DFT results

Formula	Symmetry	Method	Result
Cs2Pb(TeO3)2	R-3m	r²SCAN	electron mass (in the ab plane) 0.72 m_e; electron mass (along c) 0.83 m_e
C12H11N3O7	P-1	r²SCAN+rVV10	electron mass (at 12° from a) 3.5 m_e; electron mass (at 12° from the normal to the ac plane) 22 m_e
C5H3CuN5O2	C2/c	r²SCAN+rVV10	electron mass (along a) 15 m_e
gamma-tristrontium tungstate	-	r²SCAN	electron mass (at 36° from the normal to the ab plane) 0.96 m_e; electron mass (along b) 4.5 m_e; electron mass (at 36° from a) 6.7 m_e
TiTa2O6	P4_2/mnm	r²SCAN+U	electron mass (in the ab plane) 4.8 m_e; electron mass (along c) 1.3 m_e
CsTi(C2O4)2·5H2O	P2_1/m	r²SCAN+U+rVV10	electron mass (along b) 2.2 m_e; electron mass (along c) 5.4 m_e
Cs3VCl7	P4/mbm	r²SCAN+U+rVV10	electron mass (in the ab plane) 7.3 m_e; electron mass (along c) 3.1 m_e
MnGa2I6Cl2	C2/m	r²SCAN+U+rVV10	electron mass (at 5° from the normal to the bc plane) 0.52 m_e; electron mass (along b) 0.68 m_e; electron mass (at 5° from c) 1.8 m_e
Tl3Zn2PdF9	P-3m1	r²SCAN	electron mass (in the ab plane) 2.7 m_e
KLi2PSe4	I-42m	r²SCAN+rVV10	electron mass (in the ab plane) 0.59 m_e; electron mass (along c) 0.48 m_e
PbPd2Pa2S6	P-1	r²SCAN	electron mass (at 8° from [1−10]) 1.3 m_e; electron mass (at 10° from [110]) 2.9 m_e; electron mass (at 12° from the normal to the ab plane) 11 m_e
Sc(SeO3)Br	Pnma	r²SCAN	electron mass (along b) 0.94 m_e; electron mass (along c) 7.7 m_e; electron mass (along a) 15 m_e